compound & symmetry & system & method & remark & result \\
\hline
Co5GaAs & #123 & - & DFT-PBEsol & doubtful: it relaxed to a cell whose proportions differ from the given one's by over 8% & volume 11.9 Å³ per atom \\
DyIr2Si2 (100) surface & #139 & 4.0 Å thick film & DFT-PBEsol & - & density of states within about 0.2 eV of the Fermi level 1.751 states/eV per atom; largest spin moment on one atom 4.592 μB \\
Pt2Ge3 & #167 & - & DFT-r2SCAN & - & resistivity times mean free path along worst axis 32.4 ×10⁻¹⁶ Ω m² \\
RbNa2BiF6 & R3 & - & DFT-r2SCAN & - & electrons per atom (filled shells, F 2p) 5.7; band centre from the valence band top (filled shells, F 2p) -2.06 eV \\
beta-MoSi2 (10-10) surface & #180 & terminated by half a plane of Si over Mo, from the bulk band edges & DFT-HSE06 & - & surface electron affinity 3.74 eV \\
Ba2GaAsTe5 & #62 & - & r²SCAN+rVV10 & - & field gradient Vzz (Ba) -1.98 ×10²¹ V/m²; field gradient's asymmetry (Ba) 0.62; quadrupole coupling size (Ba) 11.3 MHz; highest NQR line (Ba) 6.00 MHz; field gradient Vzz (Ga) 2.88 ×10²¹ V/m²; field gradient's asymmetry (Ga) 0.78 \\
Ca3AlP3 & Pnma & at 600 K & DFT-r2SCAN & - & lattice thermal conductivity 1.7 W/(m K); isotopically pure lattice thermal conductivity 1.8 W/(m K); lattice thermal conductivity in 100 nm grains 1.5 W/(m K); lattice thermal diffusivity 0.99 mm²/s; isochoric heat capacity 1.77 MJ/(m³ K); heat capacity weighted anharmonic linewidth percent of frequency 2.9 \\
Ba2CuAu3Sn4 & #115 & - & DFT-r2SCAN & - & interband ε2 (0.5 eV) 49; interband ε2 (0.75 eV) 23; interband ε2 (1 eV) 18; interband ε2 (1.25 eV) 21; interband ε2 (1.5 eV) 19; interband ε2 (2 eV) 11 \\
Nd4GeS3 & #139 & - & r²SCAN+rVV10 & - & volume 24.7 Å³ per atom \\
pseudobrookite-type Sc2TiO5 & - & - & DFT-PBEsol & - & lowest optical phonon at the zone centre (negative if imaginary) 101.2 cm⁻¹ \\
Sc2NiPd & #123 & - & DFT-r2SCAN & - & states at the Fermi level 0.61 per eV per atom \\
C5H3N3 & P212121 & - & r²SCAN+rVV10 & - & mean Bader charge (C) 0.68 e; mean Bader charge (H) 0.11 e; mean Bader charge (N) -1.25 e \\
4H-Ge & - & +3% shear, axes [0001] and [11-20] & DFT-PBEsol & - & energy relative to the unstrained cell 2.482 meV/atom; shear stress 1.171 GPa \\
Sc2Cu2Sn & #127 & - & DFT-r2SCAN & - & states at the Fermi level 0.41 per eV per atom \\
BaTe & #164 & - & r²SCAN+rVV10 & - & magnetic moment 0.00 μB per atom \\
Y2TiTaSi2 & #115 & - & DFT-r2SCAN & - & nearest neighbours (Ta–Si) 2.70 Å; nearest neighbours (Ti–Si) 2.70 Å; nearest neighbours (Y–Si) 2.96 Å \\
ordered In0.25Ga0.75As0.25Sb0.75 & #6 & - & PET-MAD-S 1.6 (machine-learned potential) & - & volume 28.8 Å³ per atom \\
SrNiAuP & P4/nmm & - & DFT-r2SCAN & - & formation energy -0.80 eV per atom \\
CaCuNiP2 & #119 & - & rSCAN & - & volume 14.6 Å³ per atom \\
BaZnO2 & #63 & at T = 600 K & DFT-r2SCAN & - & frequency below which heat is carried (50%) 55 cm-1; frequency below which heat is carried (90%) 212 cm-1 \\
ZrSn2S3Se3 & P3m1 & +1.5% uniaxial strain along [11-20], other dimensions held & PET-MAD-S 1.6+D3(BJ) (machine-learned potential) & - & lowest optical phonon at the zone centre (negative if imaginary) 20.39 cm⁻¹ \\
C20H14O2 & #2 & F_O & DD-RSH-CAM & further charges may be stable & transition level above valence band (+1/0) 2.06 eV; transition level below conduction band (+1/0) 2.89 eV \\
MgCoSi2O6 orthopyroxene & - & - & DFT-HSE06 & - & sizes of the largest moments within atomic spheres (Co) 2.59 μB \\
La2Ni2Zn15 & R-3m & - & DFT-r2SCAN & - & formation energy -0.28 eV per atom \\